Simulation summary

| Compound | Space group | Case | Method | Result | measured |
|---|---|---|---|---|---|
| rhombohedral SrCO3 | R3m | - | r2SCAN | D_calc 3.83 g cm⁻³; E_coh 6.01 eV/atom | SrCO3 (Pnma): density = 3.7 g/cm³ (288 to 298 K) |
| tetragonal Ba3Y2O5Se | P4/mmm | - | r2SCAN | D_calc 5.56 g cm⁻³; decomposition energy ΔEd (compound minus competing phases) 25 meV/atom; E_coh 6.02 eV/atom | - |
| orthorhombic PbBr2 | - | - | r2SCAN | D_calc 6.44 g cm⁻³; E_coh 2.89 eV/atom | density = 6.66 g/cm³ (given as specific gravity), cohesive energy = 2.4 eV per atom |
| tetragonal AgCdAl8 | P4mm | - | r2SCAN | D_calc 4.36 g cm⁻³; decomposition energy ΔEd (compound minus competing phases) 35 meV/atom; E_coh 3.25 eV/atom; DOS at EF 0.34 per eV per atom | - |
| rhombohedral K2ZrAs2O6 | R-3m | - | r2SCAN | D_calc 3.98 g cm⁻³; decomposition energy ΔEd (compound minus competing phases) 41 meV/atom; E_coh 4.94 eV/atom | - |
| KFePdF6 | P42/mmc | - | r2SCAN+U | D_calc 3.83 g cm⁻³; decomposition energy ΔEd (compound minus competing phases) 32 meV/atom | - |
| orthorhombic La2YIr3Sn3 | Amm2 | - | PBE | D_calc 10.54 g cm⁻³; decomposition energy ΔEd (compound minus competing phases) 8 meV/atom; E_coh 5.71 eV/atom; DOS at EF 0.71 per eV per atom | - |
| β-BaCu4S3 | - | - | PBE | D_calc 5.53 g cm⁻³; decomposition energy ΔEd (compound minus competing phases) -3 meV/atom; E_coh 3.80 eV/atom; DOS at EF 0.01 per eV per atom | - |
| CuSiO3 | Pmma | - | r2SCAN | D_calc 3.98 g cm⁻³; decomposition energy ΔEd (compound minus competing phases) 51 meV/atom; E_coh 5.48 eV/atom | - |
| trigonal ScZr2P3 | P-3m1 | - | r2SCAN | D_calc 4.77 g cm⁻³; decomposition energy ΔEd (compound minus competing phases) 3 meV/atom; E_coh 5.86 eV/atom; DOS at EF 0.32 per eV per atom | - |
| rhombohedral CaZrF6 | R-3 | - | r2SCAN+rVV10 | D_calc 3.20 g cm⁻³; decomposition energy ΔEd (compound minus competing phases) 72 meV/atom; E_coh 5.81 eV/atom | - |
| trigonal NaBa2TcH6 | P-3m1 | - | PBEsol | D_calc 4.35 g cm⁻³ | - |
| orthorhombic BaCdTe2 | Cmc2_1 | - | vdW-DF-cx | D_calc 5.88 g cm⁻³; decomposition energy ΔEd (compound minus competing phases) 33 meV/atom | - |
| hexagonal KTlS | P6_3/mmc | - | r2SCAN | D_calc 5.36 g cm⁻³; decomposition energy ΔEd (compound minus competing phases) 140 meV/atom; E_coh 2.71 eV/atom | - |
| triclinic K4Zn3CdO6 | P1 | - | PBEsol | D_calc 4.260 g cm⁻³; mean NN distance 2.158 Å; unit cell dimension a 6.001 Å; b 6.315 Å; unit cell dimension c 6.383 Å; average distance between Cd and its 4 nearest neighbours 2.198 Å | - |
| tetragonal Rh2IrH2 | I4/mmm | - | r2SCAN | D_calc 14.21 g cm⁻³; decomposition energy ΔEd (compound minus competing phases) 138 meV/atom; E_coh 4.42 eV/atom; DOS at EF 0.87 per eV per atom | - |
| antiperovskite MgCNi3 | - | (001)-plane biaxial strain: -1% | PBEsol | D_calc 6.661 g cm⁻³; mean NN distance 2.028 Å; minimum first-shell coordination distance d_min of C 1.867 Å; distance from C to its farthest first-shell neighbor 1.898 Å; strain component in the direction normal to (001) 0.659 % | - |
| NaErO2 | C2/c | - | PBE | D_calc 6.80 g cm⁻³; decomposition energy ΔEd (compound minus competing phases) -115 meV/atom | - |
| Ag3S8 | R-3 | - | PBE | D_calc 4.11 g cm⁻³; decomposition energy ΔEd (compound minus competing phases) 111 meV/atom; E_coh 2.83 eV/atom; DOS at EF 0.73 per eV per atom | - |
| orthorhombic CsPbPS4 | P2_12_12_1 | - | PBEsol | D_calc 4.27 g cm⁻³ | - |
| cubic MgAl2S4 | Fd-3m | - | r2SCAN | D_calc 2.60 g cm⁻³; decomposition energy ΔEd (compound minus competing phases) 19 meV/atom; E_coh 4.34 eV/atom | - |
| Rb2ThF6 | P-62m | - | r2SCAN | D_calc 5.49 g cm⁻³; E_coh 5.27 eV/atom | - |
| tetragonal LiPt2Zn | I4/mmm | - | r2SCAN | D_calc 14.08 g cm⁻³; decomposition energy ΔEd (compound minus competing phases) 12 meV/atom; E_coh 4.23 eV/atom; DOS at EF 0.27 per eV per atom | - |
| CsV2F6 | Imma | - | r2SCAN | D_calc 4.03 g cm⁻³; decomposition energy ΔEd (compound minus competing phases) -44 meV/atom; E_coh 4.96 eV/atom; DOS at EF 0.21 per eV per atom | - |